{"formula": "orthorhombic BaSnS3", "sg": "Pnma", "xc": "r2SCAN+rVV10", "cell volume [Å³]": 488.6, "number of atoms in the cell": 20}
{"formula": "rhombohedral Ti2NAs", "sg": "R3m", "xc": "PBEsol", "cell volume (hexagonal axes, Z = 3) [Å³]": 150.1}
{"formula": "monoclinic Sr3(AsO4)2", "sg": "P21/c", "xc": "r2SCAN", "cell volume (Z = 2) [Å³]": 456.0}
{"formula": "monoclinic Ba2O(SO4)", "sg": "C2/m", "xc": "r2SCAN", "cell volume (32 atoms) [Å³]": 565.4}
{"formula": "α′-Ag3In", "xc": "PBEsol", "cell volume [Å³]": 70.95, "number of atoms in the cell": 4}
{"formula": "TiNi2Al", "sg": "Fm-3m", "xc": "PBEsol", "cell volume (16 atoms) [Å³]": 198.0, "volume per atom [Å³]": 12.37}
{"formula": "orthorhombic Cu2CdSnS4", "sg": "Aem2", "xc": "SevenNet-l3i5 (machine-learned potential)", "cell volume [Å³]": 704.2, "number of atoms in the cell": 32}
{"formula": "KLiTe", "sg": "P-6m2", "xc": "WC", "cell volume [Å³]": 94.06, "number of atoms in the cell": 3}
{"formula": "trigonal Hf2W3CN4", "sg": "P3m1", "xc": "PBEsol", "cell volume [Å³]": 106.7, "number of atoms in the cell": 10}
{"formula": "orthorhombic CsNdCdTe3", "sg": "Cmcm", "xc": "HSE06+D3", "cell volume (24 atoms) [Å³]": 867.8}
{"formula": "orthorhombic Y4AgAl3", "sg": "Pmmm", "xc": "r2SCAN", "cell volume [Å³]": 189.4, "number of atoms in the cell": 8}
{"formula": "tetragonal Rb5AuO2S", "sg": "P4/mmm", "xc": "r2SCAN+rVV10", "cell volume (Z = 1) [Å³]": 277.9}
{"formula": "orthorhombic MnMo2O4", "sg": "Ima2", "xc": "HSE06", "cell volume (Z = 4) [Å³]": 315.0, "volume per atom [Å³]": 11.25}
{"formula": "monoclinic Na2CrIr2S6", "sg": "C2/m", "xc": "r2SCAN", "cell volume (22 atoms) [Å³]": 425.0}
{"formula": "rhombohedral ScSbO3", "sg": "R-3", "xc": "r2SCAN", "cell volume (hexagonal axes) [Å³]": 410.7, "number of formula units Z": 6, "volume per atom [Å³]": 13.69}
{"formula": "HfZrSiGeO8", "sg": "I-4m2", "xc": "vdW-DF3-opt2", "cell volume [Å³]": 273.2, "number of formula units Z": 2}